{"formula": "BaBe4O5", "sg": "Cmm2", "xc": "r2SCAN", "volume of the unit cell (Z = 2) [Å³]": 225.6}
{"formula": "Sn2In2STe4", "sg": "P-3m1", "xc": "r²SCAN+rVV10", "volume of the unit cell (9 atoms) [Å³]": 269.9}
{"formula": "NbWSe4", "sg": "Cmmm", "xc": "MACE-MPA-0 (machine-learned potential)", "volume of the conventional unit cell (Z = 2) [Å³]": 272.6}
{"formula": "BiTe", "sg": "Fm-3m", "xc": "PBEsol", "cell volume V (Z = 4) [Å³]": 261.4}